Computed values

Q: What does vdW-DF3-opt2 give for distorted 1T-niobium(IV) telluride?
A: The unit cell volume (18 atoms) is 468.5 Å³.

Task: estimate the DFT-PBEsol result for yttrium tungsten nitride (YWN₃) [Pm].
Answer: unit cell volume (5 atoms) 74.69 Å³